Simulation summary

SrSn2As2 (space group No. 166) was studied in r2SCAN+rVV10, where its conventional cell volume (hexagonal axes) equals 412.7 Å³ and its number of formula units Z equals 3.

Sr3SnTe4 (space group No. 166) was studied in HSE, where its conventional cell volume (hexagonal axes, Z = 3) equals 873.1 Å³.

Within r2SCAN+D4, Ge4S5 (space group No. 63) is found to have a conventional cell volume (36 atoms) of 894.6 Å³ and a volume per atom of 24.85 Å³.

Within GGA-PBEsol, SnSiO4 (space group No. 20) (remark: doubtful) is found to have a conventional cell volume of 382.0 Å³ and a number of formula units Z of 4.

Mg4AsCl5 (space group No. 189) was studied in SevenNet-l3i5 (machine-learned potential), where its conventional cell volume equals 256.2 Å³, its number of formula units Z equals 1 and its volume per atom equals 25.62 Å³.

Within SevenNet-0 (machine-learned potential), Pt3PdGe2Si2 (space group No. 6) is found to have a conventional cell volume of 129.4 Å³, a number of formula units Z of 1 and a volume per atom of 16.17 Å³.

LaVN3 (space group No. 1) was studied in r²SCAN, where its conventional cell volume equals 128.8 Å³ and its number of atoms in the cell equals 10.

Sr3HfFeRuO9 (space group P3m1) was studied in MACE-MPA-0 (machine-learned potential), where its conventional cell volume equals 196.5 Å³, its number of formula units Z equals 1 and its volume per atom equals 13.10 Å³.

CdAgPO4 (space group I-4) was studied in r²SCAN, where its conventional cell volume equals 221.1 Å³ and its number of atoms in the cell equals 14.

Within PET-OMat-S (machine-learned potential), gamma-Si3N4 (space group Fd-3m) is found to have a conventional cell volume of 472.2 Å³ and a number of atoms in the cell of 56.

Within r²SCAN, NbAs (space group I41md) is found to have a conventional cell volume of 142.0 Å³ and a number of atoms in the cell of 8.

alarsite (aluminum arsenate) was studied in r²SCAN, where its conventional cell volume (Z = 3) equals 247.5 Å³.

Within PET-MAD-S 1.6 (machine-learned potential), Cd3Zn2SeTe4 (space group Imm2) is found to have a conventional cell volume of 622.2 Å³, a number of atoms in the cell of 20 and a volume per atom of 31.11 Å³.

RbNaSc2O4 (space group No. 194) was studied in HSE, where its conventional cell volume equals 209.8 Å³, its number of formula units Z equals 2 and its volume per atom equals 13.11 Å³.

GaN (gallium nitride) (space group No. 160) was studied in vdW-DF-cx, where its conventional cell volume (hexagonal axes, 30 atoms) equals 350.0 Å³.

Within r2SCAN+rVV10, MgSb4Se7 (space group No. 164) is found to have a conventional cell volume of 314.6 Å³, a number of atoms in the cell of 12 and a volume per atom of 26.22 Å³.

ScPd2Zn3 (space group No. 191) was studied in PET-MAD-S 1.6 (machine-learned potential), where its conventional cell volume (6 atoms) equals 95.84 Å³.

ordered Cs0.5Rb0.5LiSe (space group No. 99) was studied in mBEEF, where its conventional cell volume (6 atoms) equals 168.8 Å³.

Ga4P3As (space group Amm2) was studied in GGA-PBE, where its conventional cell volume (16 atoms) equals 344.4 Å³.

Y3InN4 (space group No. 63) was studied in r²SCAN, where its conventional cell volume equals 469.8 Å³ and its number of formula units Z equals 4.

Within r²SCAN, Bi2Sn2Se5 (space group No. 164) is found to have a conventional cell volume of 261.0 Å³ and a number of formula units Z of 1.

Nb6Mn6BeSi4B (space group P-62m) was studied in r²SCAN, where its conventional cell volume equals 247.5 Å³ and its number of atoms in the cell equals 18.

Within GGA-PBEsol, GeSiO4 (space group P63mc) is found to have a conventional cell volume of 231.9 Å³ and a number of atoms in the cell of 12.

Within r²SCAN, BaPdAsO6 (space group No. 149) is found to have a conventional cell volume (Z = 1) of 129.3 Å³.